First-principles data

With r2SCAN, we obtain for TiMn2Ir3 (Cmmm) an energy above the convex hull of 21 meV/atom, a cohesive energy Ec of 6.07 eV/atom, a total DOS at the Fermi energy of 0.35 per eV per atom, an unenhanced Sommerfeld coefficient γ of 4.86 mJ/(mol K²), a ρ of 14.15 g/cc and a spin-orbit-corrected formation energy per atom of -0.641 eV/atom.
Calculations on Hf2Co3Ga (P63/mmc) with r2SCAN yield an energy above the convex hull of 74 meV/atom, a cohesive energy Ec of 5.32 eV/atom, a total DOS at the Fermi energy of 0.41 per eV per atom, an unenhanced Sommerfeld coefficient γ of 5.82 mJ/(mol K²), a ρ of 11.7 g/cc and a spin-orbit-corrected formation energy per atom of -0.371 eV/atom.
Calculations on La3Pt2Zn2Ge4 (Immm) with r2SCAN yield an energy above the convex hull of 0.0 meV/atom, a cohesive energy Ec of 4.73 eV/atom, a total DOS at the Fermi energy of 0.38 per eV per atom, an unenhanced Sommerfeld coefficient γ of 9.8 mJ/(mol K²), a ρ of 8.65 g/cc and a spin-orbit-corrected formation energy per atom of -0.946 eV/atom.
Calculations on BaYPdS3 (Cmcm) with r2SCAN yield an energy above the convex hull of 90 meV/atom, a cohesive energy Ec of 5.04 eV/atom, a total DOS at the Fermi energy of 0.61 per eV per atom, an unenhanced Sommerfeld coefficient γ of 8.64 mJ/(mol K²) and a ρ of 5.04 g/cc.
Calculations on ZrTiC2 (R-3m) with r2SCAN yield an energy above the convex hull of 64 meV/atom, a cohesive energy Ec of 7.33 eV/atom, a total DOS at the Fermi energy of 0.13 per eV per atom, an unenhanced Sommerfeld coefficient γ of 1.24 mJ/(mol K²) and a ρ of 5.83 g/cc.
With r2SCAN, we obtain for BaCaAg4In2 (R-3m) an energy above the convex hull of 77 meV/atom, a cohesive energy Ec of 2.84 eV/atom, a total DOS at the Fermi energy of 0.58 per eV per atom, an unenhanced Sommerfeld coefficient γ of 10.88 mJ/(mol K²) and a ρ of 6.68 g/cc.
With r2SCAN, we obtain for BaRuGe3 (I4mm) an energy above the convex hull of 120 meV/atom, a cohesive energy Ec of 4.39 eV/atom, a total DOS at the Fermi energy of 0.54 per eV per atom, an unenhanced Sommerfeld coefficient γ of 6.40 mJ/(mol K²) and a ρ of 7.07 g/cc.
Calculations on Sr2Ni4InSn3 (P-4m2) with r2SCAN yield an energy above the convex hull of 36 meV/atom, a cohesive energy Ec of 3.82 eV/atom, a total DOS at the Fermi energy of 0.64 per eV per atom, an unenhanced Sommerfeld coefficient γ of 15.1 mJ/(mol K²), a ρ of 7.05 g/cc and a spin-orbit-corrected formation energy per atom of -0.381 eV/atom.